Computed values

| compound | space group | theory | cell volume [Å³] | number of formula units Z |
|---|---|---|---|---|
| BaSc2F8 | No. 12 | DFT (r2SCAN) | 270.6 | 2 |
| Fe6Ga | No. 12 | PET-OMat-S (machine-learned potential) | 164.1 | 2 |